Calculated properties

FrRaBiThO6 [P4/nmm]
functional: DFT-r2SCAN
cell volume V: 349.6 Å³
number of atoms in the cell: 20

GaMgPd₂ [P6₃/mmc]
functional: DFT (LDA)
cell volume V: 126.8 Å³
number of formula units Z: 2

Hf₄Sb₂VZr₂ [Amm2]
functional: DFT-HSE06
cell volume V (Z = 2): 383.9 Å³

O₅RuW [I4mm]
functional: DFT-PBEsol
cell volume V (14 atoms): 236.1 Å³

AlClSe [P3m1]
functional: r2SCAN+D3(BJ)
cell volume V (Z = 1): 77.06 Å³

Eu2Os3B5 [C2]
functional: DFT-PBE
cell volume V (20 atoms): 287.6 Å³

LiAgVF6 [P312]
functional: DFT-r2SCAN
cell volume V (Z = 1): 107.6 Å³
volume per atom: 11.96 Å³

Tl(OH)3 [R-3]
functional: r2SCAN+rVV10
cell volume V (hexagonal axes): 819.8 Å³
number of formula units Z: 12

CrTi2NbN4 [R3m]
functional: DFT-r2SCAN
cell volume V (hexagonal axes): 232.9 Å³
number of formula units Z: 3

CrF₄Li [I4₁/amd]
functional: MACE-MPA-0 (machine-learned potential)
cell volume V (24 atoms): 277.1 Å³

Fe [I4/mmm]
functional: DFT (LDA)
remark: doubtful
cell volume V: 19.28 Å³
number of atoms in the cell: 2

Al₃In₂P₃Sb₂ [Imm2]
functional: DFT-r2SCAN
cell volume V (20 atoms): 515.8 Å³

Sn7Si [P3m1]
functional: DFT-PBE
cell volume V: 275.8 Å³
number of atoms in the cell: 8

Ba₄C₅Rh₃ [C2/m]
functional: DFT-r2SCAN
cell volume V: 512.2 Å³
number of atoms in the cell: 24

Cr₂TiV₅ [I4/mmm]
functional: DFT (LDA)
cell volume V (Z = 2): 198.0 Å³

Mg₅Sc₄Zr₄ [I4/m]
functional: DFT-r2SCAN
cell volume V: 610.7 Å³
number of atoms in the cell: 26
volume per atom: 23.49 Å³

AgAlO₂ [I4̄2d]
functional: DFT-r2SCAN
cell volume V (16 atoms): 202.4 Å³

C₂TaZr [P4mm]
functional: PET-OMAD-S (machine-learned potential)
cell volume V (12 atoms): 140.6 Å³

MgTaCu4 [F-43m]
functional: PET-MAD-S 1.6 (machine-learned potential)
cell volume V: 324.7 Å³
number of formula units Z: 4

CIn [Pc]
functional: r2SCAN+rVV10
cell volume V: 1399 Å³
number of formula units Z: 40

IIn₂LiSe₃ [Cm]
functional: DFT-r2SCAN
cell volume V (14 atoms): 427.3 Å³

InS₂Sc [R3m]
functional: DFT-r2SCAN
cell volume V (hexagonal axes, 12 atoms): 271.7 Å³

AlLiS₂ [I4̄2d]
functional: DFT-r2SCAN
cell volume V (Z = 4): 316.8 Å³
volume per atom: 19.80 Å³

PdZr₃ [Pm3̄n]
functional: rSCAN
cell volume V: 163.0 Å³
number of formula units Z: 2
volume per atom: 20.37 Å³